First-principles data

With our DFT code (r²SCAN), we obtain for SnSe (dopant: Na, doping density: 10^19.08/cm³, growth: 570 °C at anion share 0.8) a log10 of the holes per cm³ of 20.04, a log10 of the solubility per cm³ of 20.46 and a supersaturation of -0.353 eV. Calculations on Ge with 35% Si, doped with 10^19.83 cm⁻³ Ga, grown at 900 °C with VASP (PBEsol with hybrid band edges) yield a log10 of the holes per cm³ of 19.83 and an acceptor level of 0.0204 eV. With VASP (PBEsol with hybrid band edges), we obtain for Nb-doped (10^20.6 cm⁻³) WS₂ alloyed with 20% MoS₂ and grown at 1000 °C with an anion share of 0.75 a log10 of the holes per cm³ of 20.60, an acceptor level of 0.185 eV and a supersaturation of 0.146 eV. With VASP (PBEsol with hybrid band edges), we obtain for annealed Ga-doped Si (Ga content 10^18.7 cm⁻³, growth temperature 700 °C, hydrogen pressure during growth 10^−2 bar, annealing temperature 475 °C) a log10 of the holes per cm³ of 18.57, a log10 of the solubility per cm³ of 18.90 and a supersaturation of -0.0838 eV. With VASP (PBEsol with hybrid band edges), we obtain for WSe2, doped with 10^20.7 cm⁻³ Nb, grown at 600 °C with anion share 0.7 a log10 of the holes per cm³ of 20.70, an acceptor level of 0.139 eV and a supersaturation of 0.170 eV. Calculations on Si, doped with 10^16.1 cm⁻³ B and 10^20 cm⁻³ Sn, grown at 610 °C with 10^0 bar of hydrogen with our DFT code (r²SCAN) yield a log10 of the holes per cm³ of 16.10, an acceptor level of 0.0274 eV and a supersaturation of 0.228 eV. With VASP (PBEsol), we obtain for GaAs (dopant: Be, doping density: 10^18.95/cm³, growth: 875 °C at anion share 1) a log10 of the holes per cm³ of 18.94, a log10 of the compensating charge per cm³ of 17.02 and a supersaturation of -0.811 eV. Calculations on AlSb (dopant: Si, doping density: 10^18.5/cm³, growth: 525 °C at anion share 0.2) with VASP (PBEsol) yield a log10 of the holes per cm³ of 18.50, a log10 of the compensating charge per cm³ of 14.79 and a supersaturation of -0.123 eV. With VASP (PBEsol with hybrid band edges), we obtain for Be-doped (10^17.6 cm⁻³) GaAs alloyed with 40% AlAs and grown at 900 °C with an anion share of 0.5 a log10 of the holes per cm³ of 17.52 and a supersaturation of -0.953 eV. Calculations on hexagonal 4H-SiC with Al at a doping level of 10^19.5 cm⁻³ (growth conditions: 1600 °C, anion share 0.7) with our DFT code (r²SCAN) yield a log10 of the holes per cm³ of 18.75, an acceptor level of 0.160 eV, a log10 of the solubility per cm³ of 20.01 and a supersaturation of -0.367 eV. Calculations on MoTe₂ (dopant: Sb, doping density: 10^18.5/cm³, growth: 650 °C at anion share 0) with our DFT code (r²SCAN) yield a log10 of the holes per cm³ of 18.04, an acceptor level of 0.121 eV, a log10 of the solubility per cm³ of 19.23 and a supersaturation of -0.158 eV. Calculations on a crystal of GaAs with zinc doping of 10^18.3 per cm³, thermally annealed at 625 °C following 800 °C growth at anion share 0.9 under hydrogen at 10^−1.5 bar with VASP (PBEsol) yield a log10 of the holes per cm³ of 18.30, an acceptor level of 0.0212 eV and a supersaturation of -1.04 eV. Calculations on WSe2 with 40% MoSe2, doped with 10^20.7 cm⁻³ Nb, grown at 1100 °C with anion share 0.8 with VASP (PBEsol) yield a log10 of the holes per cm³ of 20.70, an acceptor level of 0.0810 eV, a log10 of the solubility per cm³ of 21.16 and a supersaturation of -0.329 eV. With HSE06 (33% exact exchange in cubic BN) defect energies in mass action, we obtain for BAs, doped with 10^18.05 cm⁻³ Be, grown at 900 °C with anion share 1 a log10 of the holes per cm³ of 17.89, a log10 of the solubility per cm³ of 18.97 and a supersaturation of -0.434 eV. With our DFT code (r²SCAN), we obtain for GaSe (dopant: Cd, doping density: 10^17.2/cm³, growth: 900 °C at anion share 1) a log10 of the holes per cm³ of 16.89, a log10 of the solubility per cm³ of 18.03 and a supersaturation of -0.257 eV. With VASP (PBEsol with hybrid band edges), we obtain for ZnTe, doped with 10^15.2 cm⁻³ Li, grown at 1000 °C with anion share 1 and 10^−1 bar of hydrogen, annealed at 500 °C a log10 of the holes per cm³ of 17.90, a log10 of the solubility per cm³ of 21.08 and a supersaturation of -1.47 eV.